{"formula": "Sn2Pb3SSe4", "sg": "I4/mmm", "xc": "DFT (r2SCAN)", "cell volume V [Å³]": 560.8, "number of atoms in the cell": 20, "volume per atom [Å³]": 28.04}
{"formula": "Cu2SmGe2", "sg": "I4/mmm", "xc": "DFT-PBEsol", "remark": "not the ground state", "unit cell volume (Z = 2) [Å³]": 170.1}
{"formula": "gugiaite (BeCa2Si2O7)", "xc": "DFT (r2SCAN)", "cell volume [Å³]": 273.8, "number of atoms in the cell": 24}
{"formula": "BiSn4La3", "sg": "I4/mcm", "xc": "DFT (r2SCAN)", "volume of the unit cell (Z = 4) [Å³]": 976.0}
{"formula": "Ag2Cs3Cl2Br3", "sg": "I4/mmm", "xc": "optB88-vdW", "cell volume (Z = 2) [Å³]": 745.7}
{"formula": "ZrSeTe", "sg": "Cm", "xc": "rev-vdW-DF2", "unit cell volume (24 atoms) [Å³]": 666.4}
{"formula": "Sb2S3", "sg": "R-3m", "xc": "r²SCAN+D4", "unit cell volume (hexagonal axes, Z = 3) [Å³]": 367.7}
{"formula": "NiSiP", "sg": "P21/c", "xc": "DFT-PBE", "unit-cell volume [Å³]": 163.0, "number of formula units Z": 4}
{"formula": "PbBi", "sg": "R-3m", "xc": "DFT (LDA)", "unit-cell volume (hexagonal axes) [Å³]": 193.2, "number of atoms in the cell": 6}
{"formula": "In2AlSbAs2", "sg": "Imm2", "xc": "DFT (r2SCAN)", "cell volume (12 atoms) [Å³]": 344.0, "volume per atom [Å³]": 28.67}
{"formula": "GaInO3", "sg": "R-3", "xc": "PET-OMat-S (machine-learned potential)", "unit cell volume (hexagonal axes, 30 atoms) [Å³]": 348.7}
{"formula": "In2Rb2As2O", "sg": "C2/m", "xc": "vdW-DF3-opt2", "volume of the unit cell [Å³]": 382.3, "number of atoms in the cell": 14}